DFT results

Ca8AgAu2 (Cm)
functional: r2SCAN
N_3d(E_F) of Ca in states/(eV·Ca atom): 0.63
N_4d(E_F) of Ag in states/(eV·Ag atom): 0.024
N_5d(E_F) of Au in states/(eV·Au atom): 0.039

Y2Ru2Al (Cmce)
functional: r2SCAN
ρλ product along the least favorable axis: 22.3 ×10⁻¹⁶ Ω m²

Cu2Fe2Ge4O13 (P21/m)
functional: r2SCAN+U
Cu 3d orbital occupancy per atom: 9.2
centre of gravity of the occupied Cu 3d states with respect to the top of the valence band: -2.94 eV
Fe 3d orbital occupancy per atom: 5.6
centre of gravity of the occupied Fe 3d states with respect to the top of the valence band: -5.77 eV
Ge 4s orbital occupancy per atom: 0.5
centre of gravity of the occupied Ge 4s states with respect to the top of the valence band: -7.56 eV

calcium difluoride (Fm-3m), F_i defect
functional: PBE0
remark: the host may rearrange around F_i(+1)
ε(+/0) − E_v: 1.16 eV

CaAu2GeSe4 (I222)
functional: HSE06 + spin-orbit coupling
intrinsic electrical conductivity divided by the relaxation time at 900 K: 0.00037 ×10¹⁸ per Ω m s

C8H11NO3S2 (P-1)
functional: r2SCAN+rVV10
C 2p orbital occupancy per atom: 2.6
centre of gravity of the occupied C 2p states with respect to the top of the valence band: -5.76 eV
H 1s orbital occupancy per atom: 0.6
centre of gravity of the occupied H 1s states with respect to the top of the valence band: -5.67 eV
O 2p orbital occupancy per atom: 4.3
centre of gravity of the occupied O 2p states with respect to the top of the valence band: -4.97 eV

Sc2NbPd9 (P4/mmm)
functional: r2SCAN
ΔH_f: -0.75 eV/atom

LiErS2 (R-3m), holes
functional: r2SCAN + spin-orbit coupling
Seebeck coefficient S at room temperature and doping concentration 1e+18 cm⁻³: 579 μV K⁻¹
Seebeck coefficient S at room temperature and doping concentration 1e+19 cm⁻³: 380 μV K⁻¹
Seebeck coefficient S at room temperature and doping concentration 1e+20 cm⁻³: 184 μV K⁻¹
Seebeck coefficient S at room temperature and doping concentration 1e+21 cm⁻³: 56 μV K⁻¹